DFT results

Q: What does r2SCAN+rVV10, harmonic, at constant volume give for AgRuLa<sub>3</sub> (space group Pnma)?
A: The r2SCAN harmonic phonon heat capacity at 298 K is 123.0 J/(mol K).

Task: estimate the r2SCAN, harmonic, at constant volume result for BiY<sub>3</sub>O<sub>7</sub> (space group Cmcm).
Answer: r2SCAN harmonic phonon heat capacity at 298 K 220 J/(mol K)

Task: estimate the r2SCAN, harmonic, at constant volume result for InAgTi<sub>4</sub> (space group Cmmm).
Answer: r2SCAN harmonic phonon heat capacity at 298 K 139.2 J/(mol K)

Q: What does r2SCAN, harmonic, at constant volume give for AlNi<sub>4</sub>Si<sub>3</sub> (space group P-6m2)?
A: The r2SCAN harmonic phonon heat capacity at 298 K is 175.2 J/(mol K).

Task: estimate the r2SCAN, harmonic, at constant volume result for PdSr<sub>2</sub>Ge (space group Amm2).
Answer: r2SCAN harmonic phonon heat capacity at 298 K 97.2 J/(mol K)

Q: What does r2SCAN, harmonic, at constant volume give for tetragonal double perovskite barium yttrium tantalate (Ba2YTaO6)?
A: The r2SCAN harmonic phonon heat capacity at 298 K is 208 J/(mol K).

Q: What does r2SCAN, harmonic, at constant volume give for rock-salt calcium oxide (CaO)?
A: The r2SCAN harmonic phonon heat capacity at 298 K is 41.8 J/(mol K).
Experimentally, it has a heat capacity of 42.12 J/(mol K) (298 K).

Task: estimate the r2SCAN, harmonic, at constant volume result for MgB<sub>9</sub>N (space group R-3m) (element: Mg).
Answer: r2SCAN harmonic phonon heat capacity at 298 K 125 J/(mol K)